DFT results

When the (110) surface plane of VPd₃ intermetallic (space group Pm3̄m, cubic) (top layer half a layer of VPd, then 2 Pd) is calculated with r²SCAN, the surface energy per unit area is 1.93 J/m2.